Formula  Space group  System  Theory  Remark  Result
Pd2HfSi  Cmcm  -  r²SCAN  -  elastic constant (C11) 248 GPa; elastic constant (C12) 155 GPa; elastic constant (C13) 161 GPa; elastic constant (C22) 288 GPa; elastic constant (C23) 97.9 GPa; elastic constant (C33) 318 GPa
CsHBrF  Pm  -  HSE  -  theoretical least direct gap 5.63 eV; theoretical band gap with spin-orbit coupling 5.54 eV
Mn2TeS6  C2/m  at 600 K  r2SCAN+rVV10  -  frequency below which heat is carried in 100 nm grains (50%) 71 cm-1; frequency below which heat is carried in 100 nm grains (90%) 156 cm-1
(10-11)-oriented Ca2NiRh3 surface  R-3m  no spin  r²SCAN  -  work function 2.65 eV
CaHf2WO8  Cmmm  -  r²SCAN  -  elastic constant (C44) 62.8 GPa; elastic constant (C55) 96.9 GPa; elastic constant (C66) 37.0 GPa
Na2PtH6  Fm-3m  interstitial Pt, in equilibrium with the phases into which the crystal would decompose  r2SCAN with HSE06 band edges  -  formation energy with Fermi level at valence band top (charge -2) 10.19 eV
La3Co2O9  Cc  -  r2SCAN+U  -  hole mass (at 12° from c) 14 m_e; hole mass (at 12° from the normal to the bc plane) 29 m_e; hole mass (along b) 38 m_e
crystalline MoAlN2 on amorphous HfO2 with 7 O/nm² between them  -  -  r²SCAN  a learned potential made the glass; this method failed its lab check  effective work function 4.003 eV